First-principles data

crystal, space group, functional, remark, result, measured
ordered La2Y2Sn0.5Ge1.5C, Amm2, DFT (r2SCAN), -, density 5.669 g/cm³; mean distance to the nearest neighbour 2.714 Å; lattice constant a 6.770 Å; lattice constant b 6.769 Å; lattice constant c 16.26 Å; mean distance from the C site to its 4 nearest neighbours 2.393 Å, -
Bi3Sr4, I-43d, DFT (PBEsol), -, density 6.42 g/cm³; energy above competing phases 21 meV/atom; states at Fermi level 0.82 per eV per atom, -
Ge20Si3, Pm-3n, DFT (r2SCAN), -, density 4.39 g/cm³; energy above competing phases 64 meV/atom; cohesive energy 3.92 eV/atom, -
O3Sc2, R-3c, DFT (r2SCAN), -, density 3.92 g/cm³; energy above competing phases 37 meV/atom; cohesive energy 7.14 eV/atom, "O3Sc2 (Ia-3): cohesive energy 7.07 eV per atom (heats of formation); O3Sc2 (cubic, Ia-3): density 3.864 g/cm³ (298 K)"
Al2Be3C3, P3m1, DFT (r2SCAN), -, density 2.75 g/cm³; energy above competing phases 56 meV/atom; cohesive energy 5.38 eV/atom, -
N3OZr4, R-3m, DFT (r2SCAN), -, density 7.27 g/cm³; cohesive energy 7.09 eV/atom; states at Fermi level 0.339 per eV per atom, -
Nb2PtCu, I4/mmm, DFT (r2SCAN), -, density 11.86 g/cm³; mean distance to the nearest neighbour 2.761 Å; lattice constant a 3.905 Å; lattice constant c 8.160 Å; mean distance from the Cu site to its 12 nearest neighbours 2.803 Å, -
AlPdPr, P-62m, DFT (r2SCAN), -, density 7.08 g/cm³; energy above competing phases 7 meV/atom; states at Fermi level 0.59 per eV per atom, -
CoPt2Cu, R-3m, DFT (r2SCAN), -, density 15.71 g/cm³; energy above competing phases 60 meV/atom; cohesive energy 5.11 eV/atom; states at Fermi level 0.75 per eV per atom, -
ordered Mg1.5Cd0.5SnSe3, P4mm, r²SCAN+rVV10, -, density 4.479 g/cm³; mean distance to the nearest neighbour 2.656 Å; lattice constant a 5.153 Å; lattice constant c 12.52 Å; mean distance from the Se site to its 4 nearest neighbours 2.715 Å, -
indium gallium tungsten zinc oxide glass (In0.58Ga0.19W0.12Zn0.11O1.625), -, r²SCAN+rVV10, a learned potential made the glass, density 6.540 g/cm³; Young's modulus 97.991 GPa; mean coordination of the cations 5.284; mean bond length 2.066 Å; formation energy -1.893 eV/atom, -
NaGeSb, R3m, DFT (r2SCAN), -, density 4.336 g/cm³; mean distance to the nearest neighbour 2.860 Å; lattice constant a 4.058 Å; lattice constant c 17.51 Å; mean distance from the Sb site to its 3 nearest neighbours 2.707 Å, -
ordered CdTe0.2S0.8, I-4, r²SCAN+rVV10, -, density 5.09 g/cm³; energy above competing phases 16 meV/atom; cohesive energy 2.86 eV/atom, -
Sr8Sn7AsO24, P1, r²SCANh, -, density 6.34 g/cm³; energy above competing phases 56 meV/atom, -
magnesium zinc gallium hafnium oxide glass (Mg0.29Zn0.29Ga0.23Hf0.19O1.305), -, r²SCAN+rVV10, a learned potential made the glass, density 5.75 g/cm³, -
ordered ScSe0.75S0.25, R-3m, r²SCAN+rVV10, -, density 4.77 g/cm³; energy above competing phases 42 meV/atom; cohesive energy 5.41 eV/atom; states at Fermi level 0.54 per eV per atom, -